First-principles data

r2SCAN run on Ag4Cu2Ca3 (C2/m, No. 12) finished: unit cell volume (18 atoms) = 389.7 Å³
r2SCAN run on PdCo2Nb2Ti5 (P4/mbm, No. 127) finished: cell volume V = 315.8 Å³, number of formula units Z = 2
r2SCAN+rVV10 run on Ag3TaSe2S2 (Pmn21) finished: volume of the unit cell (16 atoms) = 392.0 Å³
HSE06 run on Be3Zn2Si5N10 (Pc, No. 7) finished: unit cell volume = 724.8 Å³, number of formula units Z = 4